First-principles data

1. monoclinic Cu$_{3}$BeSe$_{2}$Te$_{2}$ (C2, monoclinic): DFT (PBEsol) near-Fermi-level density of states (DOS, window half-width ≈ 0.4 eV) 0.568 states/eV per atom, ΔE$_{mix}$ vs. I$\bar{4}$2d Be$_{2}$SeTe and I$\bar{4}$2d Cu$_{2}$SeTe 15.61 meV/atom
2. fcc Pd(111) deposited on rhombohedral AgInO$_{2}$(01$\bar{1}$2): r2SCAN+rVV10 minimum atom–atom distance between film and substrate 2.08 Å, interface dipole 0.444 eV
3. orthorhombic Rb$_{2}$LaNb$_{2}$O$_{7}$ (rubidium lanthanum niobium oxide) (Cmcm, orthorhombic): DFT (r2SCAN) calculated density 5.54 g/cm^3
4. orthorhombic gallium iron oxide (Pna2$_{1}$, orthorhombic): r2SCAN+U dE_g/dP -1.6 meV/GPa, theoretical band gap volume deformation potential 0.30 eV, theoretical V(∂E$_{g}$^dir/∂V) 0.07 eV, logarithmic volume derivative of the magnetic moment 0.09, bulk modulus B 193 GPa; vs experiment: bulk modulus 226 GPa (Pc2_1n)
5. Ti3PtAl2C (Fd-3m): DFT (r2SCAN) bare plasma frequency ω$_{pl}$ 1.90 eV, rms Fermi velocity ⟨v_F²⟩^(1/2) 1.44 ×10⁵ m/s, electrical resistivity times electron MFP 22.4 ×10⁻¹⁶ Ω m²
6. Ga2Al2As3P (Fmm2): PET-MAD-S 1.6 (machine-learned potential) average volume per atom 22.2 Å³ per atom
7. tetragonal intermetallic MgPt$_{4}$Pd$_{4}$ (I4/mmm, tetragonal): DFT (r2SCAN) a-axis lattice constant 8.399 Å, c-axis lattice parameter 3.856 Å
8. hexagonal AlHf$_{4}$AsN$_{2}$ (P$\bar{6}$m2, hexagonal): PET-MAD-S 1.6 (machine-learned potential) (remark: without LO-TO splitting) highest-frequency Γ mode without LO–TO splitting 505 cm⁻¹
9. tetragonal intermetallic La$_{2}$Ni$_{2}$In (P4/mbm, tetragonal): DFT (r2SCAN) average vibrational frequency of the lanthanum atoms 91 cm⁻¹, average vibrational frequency of the nickel atoms 92 cm⁻¹, average vibrational frequency of the indium atoms 89 cm⁻¹
10. cubic Ga$_{4}$Sb$_{3}$P (P$\bar{4}$3m, cubic), -3% [111] uniaxial strain: AM05+SOC theoretical VBM–CBM gap 0.00 eV
11. cubic CuV$_{4}$Te$_{8}$ (copper vanadium telluride) (F$\bar{4}$3m, cubic): r2SCAN+rVV10 stiffness matrix element C$_{11}$ 90.1 GPa, stiffness matrix element C$_{12}$ 38.1 GPa, stiffness matrix element C$_{44}$ 25.4 GPa
12. tetragonal iron diindium tetrasulfide (I$\bar{4}$, tetragonal), -1% biaxial strain parallel to (110): DFT (r2SCAN) c-axis lattice parameter 10.88 Å, calculated density 4.075 g/cm^3, average nearest-neighbour interatomic distance 2.372 Å, minimum distance from Fe to its nearest neighbors 2.328 Å, largest Fe–ligand distance in the first coordination shell 2.333 Å, (110) out-of-plane strain 0.539 %; vs experiment: unstrained FeIn2S4 (indite, Fd-3m): density 4.67 g/cm³ (calculated from X-ray cell)
13. Sr(N3)2 (Fddd), electrons: r2SCAN with spin–orbit coupling 900 K Seebeck coefficient when doped to 1e+18 carriers per cubic centimeter -643 uV/K, 900 K Seebeck coefficient when doped to 1e+19 carriers per cubic centimeter -446 uV/K, 900 K Seebeck coefficient when doped to 1e+20 carriers per cubic centimeter -254 uV/K, 900 K Seebeck coefficient when doped to 1e+21 carriers per cubic centimeter -102 uV/K
14. rhombohedral LaLuP$_{2}$ (lanthanum lutetium phosphide) (R$\bar{3}$m, rhombohedral): rMS-RPBEl average volume per atom 24.3 Å³ per atom
15. tetragonal intermetallic Ni$_{4}$AuSn$_{3}$ (P4/mmm, tetragonal), in the Ni$_{4}$AuGa$_{3}$ lattice: hybrid DFT (HSE06) near-Fermi-level density of states (DOS, window half-width ≈ 0.2 eV) 0.251 states/eV per atom
16. Pnma Ni2Si(101) on R-3m RbPrSe2(0001): r2SCAN+rVV10 (remark: this method failed a lab check: work of separation) work of separation 0.36 J m⁻²
17. monoclinic BaScSe$_{3}$ (barium scandium selenide) (C2/m, monoclinic): r2SCAN+rVV10 energy separation between the two highest valence bands 0.19 eV
18. BaGdAuSe3 (Cmcm), (010) surface, ending in half a plane of Ba over 2 Se: r2SCAN+rVV10 specific surface energy 0.75 J m⁻²
19. Li3Pd4Al (Im-3m), (211) surface: DFT (PBEsol) specific surface energy 1.59 J m⁻²
20. La7RuCl12 (R-3, No. 148): r2SCAN+rVV10 m$_{h}$* along c 2.0 m₀
21. Y2Au4InGa3 (P-4m2): DFT (r2SCAN) V$_{zz}$ at the Y nucleus 3.41 ×10²¹ V/m², quadrupole asymmetry parameter for yttrium 0.10, V$_{zz}$ at the In nucleus -5.40 ×10²¹ V/m², quadrupole asymmetry parameter for indium 0.00, absolute value of the nuclear quadrupole coupling constant of indium 101 MHz, highest ν$_{NQR}$(In) 16.8 MHz
22. rhombohedral Mg$_{2}$STe (R3m, rhombohedral), +3% biaxial strain parallel to (0001): DFT (PBEsol) lowest ω$_{opt}$(Γ) (< 0 if imaginary) 62.33 cm⁻¹, direction-averaged lattice contribution to the thermal conductivity at 300 K 8.165 W/m·K, in-plane (⊥ c) lattice thermal conductivity at 300 K 8.952 W/m·K, lattice thermal conductivity in the c direction at 300 K 6.590 W/m·K, directionally averaged lattice thermal conductivity at 300 K without isotope scattering 8.520 W/m·K
23. hexagonal intermetallic Sc$_{2}$Co$_{3}$Pt (P6$_{3}$/mmc, hexagonal): DFT (r2SCAN) Sc 3d partial density of states at the Fermi level per eV per Sc atom 0.39, Co 3d partial density of states at the Fermi level per eV per Co atom 0.46, Pt 5d partial density of states at the Fermi level per eV per Pt atom 0.21
24. trigonal RaCaFe$_{4}$O$_{8}$ (radium calcium iron oxide) (P$\bar{3}$1m, trigonal): hybrid DFT (HSE06) theoretical VBM–CBM gap 4.70 eV
25. trigonal Nb$_{3}$OBr$_{7}$ (P3m1, trigonal): r2SCAN+rVV10 distance to the convex hull 75 meV/atom, cohesive energy of the solid 4.33 eV atom⁻¹, calculated density 5.31 g/cm^3
26. L21 InAu$_{2}$Ce: DFT (r2SCAN) N(E$_{F}$) 0.58 per eV per atom
27. Cu2GaAlS4 (I-42m), at 300 K: DFT (r2SCAN) phonon thermal conductivity along the a axis 9.6 W/m·K, b-axis lattice thermal conductivity 9.6 W/m·K, phonon thermal conductivity parallel to c 7.7 W/m·K
28. monoclinic K$_{2}$WO$_{6}$Te (P2$_{1}$/m, monoclinic): hybrid DFT (HSE06) theoretical direct gap E$_{g}$^dir 4.48 eV, calculated density 4.37 g/cm^3
29. tetragonal PbZrO$_{4}$ (lead zirconium oxide) (I4$_{1}$/a, tetragonal): Meep, on r2SCAN with the gap of HSE06 zone efficiency of a planar lens at 532 nm 57 %
30. Pb-terminated tetragonal perovskite-type PbTiO$_{3}$(100) with a Ru(0001) overlayer: r2SCAN+rVV10 (remark: this method failed a lab check: a work of adhesion's change between two substrates) work of separation 1.20 J m⁻², min(W$_{sep}$, 2γ_metal) 1.20 J m⁻², wetting angle 129 deg
31. beta-gallia (C2/m, monoclinic), Si–Zr complex (Si$_{\mathrm{Ga}}$–Zr$_{\mathrm{Ga}}$): PBE0 complex binding energy (Si$_{\mathrm{Ga}}^{+}$ + Zr$_{\mathrm{Ga}}^{+}$ → (Si$_{\mathrm{Ga}}$–Zr$_{\mathrm{Ga}}$)$^{2+}$, positive means attraction) -0.22 eV
32. monoclinic Na$_{2}$MgNiF$_{6}$ (sodium magnesium nickel fluoride) (P2$_{1}$/c, monoclinic): r2SCAN+U Weiss constant θ -0.75 K